{"compound": "Sr3MgTa2O9", "space_group": "No. 164", "method": "r²SCAN", "Bader volume averaged over Sr sites [Å^3]": 16.3, "Bader volume averaged over Mg sites [Å^3]": 4.4, "Bader volume averaged over Ta sites [Å^3]": 8.7, "Bader volume averaged over O sites [Å^3]": 13.5}
{"compound": "Ca3Au4Sb2", "space_group": "No. 12", "method": "r²SCAN", "Bader volume averaged over Ca sites [Å^3]": 14.2, "Bader volume averaged over Au sites [Å^3]": 28.6, "Bader volume averaged over Sb sites [Å^3]": 31.6}
{"compound": "Ca6Au5In", "space_group": "No. 65", "method": "r²SCAN", "Bader volume averaged over Ca sites [Å^3]": 14.0, "Bader volume averaged over Au sites [Å^3]": 34.6, "Bader volume averaged over In sites [Å^3]": 33.7}
{"compound": "W5Sb4", "space_group": "I4/m", "method": "r²SCAN", "Bader volume averaged over W sites [Å^3]": 17.0, "Bader volume averaged over Sb sites [Å^3]": 23.6}